With SG4, we obtain for ordered Ga0.2Al0.8N (Imm2) (remark: without LO-TO splitting) a highest zone-center phonon of 777 cm-1.